Computed values

FeW3 (space group Fm-3m, #225) by r2SCAN+SOC (remark: not the ground state) -> theoretical electronic band gap 0.00 eV
CoHfScSi2 (space group C2/m, #12) by r²SCAN (remark: metallic, and in good metals electrons carry most of the heat) -> K/G 1.48, speed of longitudinal sound waves 6.27 km s⁻¹, vt 3.74 km s⁻¹, mean sound velocity vm 4.14 km s⁻¹, Debye temperature (ΘD) 493 K, κph,min 1.2 W/(m·K)
Mn3Ge (space group Fm-3m) by HSE -> lowest zone-center optical phonon frequency (negative if imaginary) 139.8 1/cm
CrB-type strontium monosilicide (space group Cmcm, #63) by r²SCAN -> bare Drude plasma energy 2.28 eV, smallest principal Drude plasma energy ħω_p 1.44 eV, lowest plasmon energy 12.08 eV, solar absorptance αs (opaque) 63 %, luminous transmittance T_lum for a 10 nm thin film 33 %, width of the photon-energy range with hyperbolic dispersion 0.00 eV